r²SCAN+U predicts that the (31-2) Mg4 Ni1 O5 surface (C2/m) (Mg4 Ni1 O5 termination above Mg4 Ni1 O5) has a local magnetic moment of the topmost Ni atoms of 1.67 μB.
r2SCAN predicts that the (110) surface of FeNi8 (I4/mmm) (ending in 3 Ni over FeNi2) has a local magnetic moment of the topmost Ni atoms of 0.85 μB and a local magnetic moment of the topmost Fe atoms of 3.08 μB.